PBEsol gives AgAuBi<sub>8</sub> [C222] (remark: doubtful) a D(E) averaged from about 0.2 eV below to about 0.2 eV above E<sub>F</sub> of 0.412 states/eV per atom.

PBEsol gives a (110) film of Zr2FeIn (about 9 Å thick (on the ordered crystal's own axes), with Al for the outermost In) a D(E) averaged from about 0.2 eV below to about 0.2 eV above E<sub>F</sub> of 0.782 states/eV per atom.